Calculated properties

Formula  Space group  Method  Result
K3MnCl5  I4/mcm  r²SCAN  cell volume V (Z = 4) 1016 Å³
Pr2Ti2O5S2  I4/mmm  r²SCAN  cell volume V 350.0 Å³; number of atoms in the cell 22
wurtzite HgS  -  Stillinger-Weber (force field)  cell volume V 100.5 Å³; number of formula units Z 2
TaTi3Ge4Si4  C2  r²SCAN  cell volume V (24 atoms) 359.3 Å³
ordered GaTe0.75S0.25  Cm  rVV10  cell volume V (16 atoms) 469.1 Å³; volume per atom 29.32 Å³
TaNb2TiCo8  P3m1  GGA-PBEsol  cell volume V (Z = 1) 145.5 Å³
ZrPtNi4  F-43m  TM  cell volume V (24 atoms) 301.3 Å³
NdRhSe3  Cmcm  r²SCAN  cell volume V 429.4 Å³; number of formula units Z 4
Mg2Sc2Rh3  R-3m  PET-MAD-S 1.6 (machine-learned potential)  cell volume V (hexagonal axes) 373.1 Å³; number of formula units Z 3; volume per atom 17.77 Å³
L10 NiPt  P4/mmm  GGA-PBEsol  cell volume V 25.63 Å³; number of atoms in the cell 2
AgZr4Se8  R-3m  r²SCAN+rVV10  cell volume V (hexagonal axes) 989.4 Å³; number of atoms in the cell 39
K3Li2Nb5O15  P4/mbm  HSE  cell volume V 630.9 Å³; number of formula units Z 2; volume per atom 12.62 Å³
hexagonal Pd2Ge  P-62m  r²SCAN+rVV10  cell volume V (9 atoms) 133.7 Å³; volume per atom 14.86 Å³
In  Im-3m  rSCAN  cell volume V (2 atoms) 52.98 Å³
TaNi6Cd  P4/mmm  HISS  cell volume V 96.66 Å³; number of formula units Z 1
PbGeC2  P-4m2  r²SCAN  cell volume V 59.46 Å³; number of formula units Z 1